First-principles data

[r2SCAN with HSE06 band edges] Sr2ScSbO6 in P21/c, Sb on Sc's site (remark: further charges may be stable): ZPL for capture of a valence-band hole (initial charge state 0) = 3.23 eV, reorganisation energy λ for hole capture by a centre of charge 0 = 0.97 eV, mean phonon energy ħω for hole capture at q = 0 = 76 meV, lower-bound Huang-Rhys factor for capture of a hole by the defect with charge 0 = 12.8, crossing-point barrier for nonradiative multiphonon hole capture by the center in charge state 0 = 1.32 eV, peak photon energy emitted if hole capture by the 0 charge state is radiative = 2.26 eV
[r2SCAN] Sr4CdCuP2As2 in Pm: lowest q = 0 optical phonon frequency ν_opt (minus sign if imaginary) = 48.36 cm^-1
[HSE06] CaAgVO4 in Pnma: calculated direct band gap = 3.94 eV, calculated band gap with SOC = 3.72 eV
[r2SCAN+U] InCrF5 in Immm: electron density-of-states effective mass = 1.1 m0, conduction-band effective DOS at 300 K = 2.7e+19 cm⁻³, energy offset of the next same-spin conduction band = 0.74 eV, hole DOS effective mass = 36 m0, 300 K effective density of valence-band states NV = 5.3e+21 cm⁻³, energy separation to the next valence band of the same spin = 0.51 eV
[r2SCAN] LuTi2Ga4 in I4/mmm: T_MFA = 322 K, θCW = 267 K, energy span of the magnon dispersion = 358 meV
[r2SCAN] Na3CeNp2N6 in C2/m: shortest Np–N distance = 2.04 Å, shortest Ce–N distance = 2.27 Å, shortest Na–N distance = 2.51 Å
[r2SCAN+rVV10] KHgSbS3 in C2/c: bulk-to-shear modulus ratio = 1.96, P-wave velocity VP = 2.77 km/s, shear wave velocity = 1.52 km/s, average sound velocity = 1.70 km/s, Debye temperature θD = 170 K, theoretical minimum κL = 0.36 W/m·K
[r2SCAN] Gd2AgAl3 in R-3m: resistivity × MFP, worst axis = 24.9 ×10⁻¹⁶ Ω m²
[HSE06] C17H15NO2S in P-1: calculated direct band gap = 3.76 eV, calculated band gap with SOC = 3.70 eV
[r2SCAN+rVV10] cesium uranyl chloride (Cs2UO2Cl4) in C2/m, at 300 K: phonon frequency below which 50% of the heat is carried = 26 cm^-1
[r2SCAN] NiPd4 in I4/m: enthalpy of formation = 0.01 eV atom⁻¹
[r2SCAN+rVV10] cubic GaN(110) deposited on cubic AlP(110): work of separation W_sep = 2.01 J m-2, smallest cross-interface atomic separation = 1.77 Å, interface dipole potential step ΔV = -0.32 eV
[r2SCAN] Hf2V2Rh in I4/mmm: g(EF) = 0.77 per eV per atom
[r2SCAN with HSE06 band edges] AgAlP2S6 in Fdd2, aluminum vacancy, in the growth that favours it most (remark: further charges may be stable): E_form (EF at midgap) = 1.20 eV
[r2SCAN+rVV10] CsCeSeF2 in Cmcm: electric field gradient (EFG) Vzz at cesium nuclei = -4.29 ×10²¹ V/m², EFG asymmetry parameter η at the Cs site = 0.16, absolute value of eQV_zz/h at the cesium nucleus = 0.356 MHz, Cs NQR frequency ν_NQR (highest line) = 0.076 MHz, electric field gradient (EFG) Vzz at selenium nuclei = -5.92 ×10²¹ V/m², EFG asymmetry parameter η at the Se site = 0.11
[r2SCAN] TaCo2Cu in P4/mmm: free-carrier plasma energy without interband screening = 2.19 eV, lowest principal unscreened plasma frequency = 2.07 eV, lowest plasmon excitation energy = 17.85 eV, total solar absorptance of an opaque surface = 39 %, daylight transmittance of a 10 nm film = 11 %, spectral width of the hyperbolic regime = 0.00 eV